Br5ClGaGeRb in P1 by TPSSh (remark: doubtful: it includes the strain energy of another functional's geometry) → mixing energy relative to RbGaGeBr6 and RbGaGeCl6 in the P312 structure 0.297 meV/atom